Calculated properties

## triclinic Al3InP2AsSb [#1]
PBEsol results
cell volume V: 192.9 Å³
number of formula units Z: 1